Simulation summary

* alpha-cristobalite GeO2: RPBE conventional cell volume 194.8 Å³, number of formula units Z 4
* trigonal TiCrC in P3m1: DFT (PBE) conventional cell volume (3 atoms) 33.88 Å³, volume per atom 11.29 Å³
* hexagonal NaAuTe in P6_3/mmc: PET-OMat-S (machine-learned potential) conventional cell volume (Z = 2) 167.5 Å³
* Cs2AcPu2O7 in I4/mmm: r2SCAN+U conventional cell volume (Z = 2) 456.7 Å³
* Zr2TaC2N in P-3m1: DFT (PBE) conventional cell volume (Z = 1) 72.76 Å³
* AgAl in P2/m: r2SCAN+SOC conventional cell volume 98.36 Å³, number of formula units Z 3
* Cu7V6O19 in P-1: r2SCAN+U conventional cell volume (Z = 1) 342.7 Å³
* orthorhombic Cs3RbPt2Bi4 in Amm2: PET-OMat-S (machine-learned potential) conventional cell volume 851.2 Å³, number of atoms in the cell 20
* cubic TaNiSi in F-43m: DFT-LDA conventional cell volume 172.6 Å³, number of formula units Z 4
* ErNiSb in P63/mmc: r2SCAN meta-GGA conventional cell volume 244.6 Å³, number of atoms in the cell 12
* orthorhombic W2MoGe2Si4 in Imm2: DFT (PBE) conventional cell volume (18 atoms) 256.0 Å³
* orthorhombic SrTiSi2O7 in Cmcm: HSE06 hybrid DFT conventional cell volume 552.0 Å³, number of atoms in the cell 44